First-principles data

Calculations on LiH2N [P-42_1m] with DFT (LDA) yield a cell volume (8 atoms) of 54.00 Å³.